Simulation summary

- BaRh2GeAs (I4mm): DFT-r2SCAN modulus of rigidity 41.6 GPa, tensile modulus 106 GPa, lateral contraction ratio ν 0.27, calculated density 7.53 g/cm³, bulk modulus B 75.2 GPa, universal anisotropy index (5G_V/GR + KV/KR − 6) 0.74
- LaIrSi3 (#107): DFT-r2SCAN stiffness matrix element C11 226 GPa, stiffness matrix element C12 69.2 GPa, stiffness matrix element C13 85.1 GPa, stiffness matrix element C33 236 GPa, stiffness matrix element C44 73.3 GPa, stiffness matrix element C66 66.0 GPa
- C6H6O4 (#11): r2SCAN+rVV10 E_hull 415 meV/atom, cohesive energy (E_coh) 4.79 eV per atom, calculated density 1.66 g/cm³
- Li3Co3Ti6O16 (#4): DFT-r2SCAN volume per atom 10.4 Å^3/atom
- K2NaTaTe4 (#121): r2SCAN+rVV10 n-type DOS effective mass 0.90 m_0, conduction-band effective DOS at 300 K 2.2e+19 cm⁻³, energy distance from the lowest conduction band to the next 0.02 eV, hole mass 0.68 m_0, density-of-states mass md* for holes 1.3 m_0, effective density of states for holes at T = 300 K 3.6e+19 cm⁻³
- magnesium antimonide (Mg3Sb2) (#164): r2SCAN+rVV10 n-type DOS effective mass 0.68 m_0, conduction-band effective DOS at 300 K 1.4e+19 cm⁻³, energy distance from the lowest conduction band to the next 0.97 eV, hole mass 0.29 m_0, density-of-states mass md* for holes 0.50 m_0, effective density of states for holes at T = 300 K 8.8e+18 cm⁻³ [expt.: hole mass 0.57 m_e (hexagonal, density-of-states)]
- SrAgAlF6 (#163), hole-type charge carriers: r2SCAN+SOC (remark: The holes are so heavy that they may hop rather than move in bands, which the calculation assumes) S (600 K, doping 1e+18 cm⁻³) 880 μV K⁻¹, S (600 K, doping 1e+19 cm⁻³) 682 μV K⁻¹, S (600 K, doping 1e+20 cm⁻³) 483 μV K⁻¹, S (600 K, doping 1e+21 cm⁻³) 284 μV K⁻¹
- HgZn2Se3 (#9): r2SCAN+rVV10 stiffness matrix element C11 100 GPa, stiffness matrix element C12 48.1 GPa, stiffness matrix element C13 40.4 GPa, stiffness matrix element C22 101 GPa, stiffness matrix element C23 40.1 GPa, stiffness matrix element C33 105 GPa
- K4H2ClBr (P2/m), at 6 GPa: WC lowest optical phonon frequency at Γ (imaginary shown as negative) 44.54 1/cm
- Y4MnOSe6 (#186): DFT-r2SCAN upper limit of the energy barrier to polarisation reversal 177 meV/atom, upper limit on the depth of the polar energy well 177 meV/atom, upper bound on the theoretical polarization switching field 141 MV/cm, E_nonpolar − E_polar 177 meV/atom
- TlBi(SeO4)2 (R-3): r2SCAN shifted to the HSE06 gap n(0) 1.92, ε∞ 3.68, n at 589 nm 1.96, optical birefringence (λ → ∞) 0.017, birefringence value (Δn) at λ = 589 nm 0.018, Abbe number 28
- MgHf2C (#160): WC formation energy per atom -0.52 eV per atom